Calculated properties

## Pb4CdS3Se2 (space group I4/mmm), -2.4% uniaxial strain along [001]
PBEsol results
remark: doubtful: the gap is so narrow that the bands may be inverted
orientationally averaged effective hole mass (harmonic average): 0.183 m₀

## La4YBi5 (space group I4/m)
r2SCAN+rVV10 results
CIELAB lightness: 69
a* (CIELAB colour): 0.00
b* value: -1
CIELAB chroma C*: 1